Formula & Symmetry & System & Method & Remark & Result \\
\hline
monoclinic HfO2 & P21/c & S on O's site next to Si on Hf's site & HSE06 hybrid DFT & the host may rearrange around S_O–Si_Hf(+8); S_O–Si_Hf(+8) may not be converged; S_O(+8) may not be converged; a level of S_O–Si_Hf may be missing & binding energy Eb (Fermi level at the host's own trapped hole's level, isolated defects minus complex) 2.82 eV \\
monoclinic ZrO2 & - & Ca–Ta defect pair (CaZr–TaZr) & PBE0 & the host may rearrange around Ca_Zr–Ta_Zr(+1); the host may rearrange around Ca_Zr(0) & binding energy Eb (Ca_Zr[0] + Ta_Zr[+] -> (Ca_Zr–Ta_Zr)[+], isolated defects minus complex) 0.18 eV \\